[r²SCAN] Mn2ZnGa9 (P1, triclinic), middle pair (remark: doubtful): E(pair) − E(isolated defects) = 0.022 eV
[PBEsol] SrMo15 (R-3m, rhombohedral), close pair (remark: doubtful): E(pair) − E(isolated defects) = -0.601 eV
[LDA] Li10Ga2SeS7 (P-1), middle pair (remark: doubtful: it includes the strain energy of another functional's geometry): E(pair) − E(isolated defects) = -0.006 eV
[MACE-MPA-0 (machine-learned potential)] Y3MnAlPS6 (P1, triclinic), far pair (remark: not the ground state): E(pair) − E(isolated defects) = 0.073 eV
[MACE-MPA-0 (machine-learned potential)] In4S5Br, sheet, middle pair: E(pair) − E(isolated defects) = 0.389 eV
[r²SCAN] Sc4In2Al2ON7 (R3m, rhombohedral), far pair (remark: doubtful: the cell, or its vacuum, may be too small for this result): E(pair) − E(isolated defects) = 0.523 eV
[r2SCAN+D3(BJ)-ATM] Ir6Cu6Al11Ga (P1, triclinic), middle pair (remark: doubtful: the cells may differ in a second way, such as a distortion that only some of them made, so their differences needn't come from the stated change): E(pair) − E(isolated defects) = -0.173 eV